Formula  Space group  Functional  Result
La2Pt2O7  Fd-3m  GGA-PBEsol  unit cell volume 1151 Å³; number of atoms in the cell 88
RuCu2  I4/mmm  GGA-PBEsol  cell volume V 72.77 Å³; number of atoms in the cell 6; volume per atom 12.13 Å³
zinc blende CdS  -  MACE-MPA-0+D3(BJ) (machine-learned potential)  unit-cell volume 202.5 Å³; number of atoms in the cell 8
RbKNaP  P6_3mc  HSE06 hybrid DFT  volume of the conventional unit cell 259.8 Å³; number of atoms in the cell 8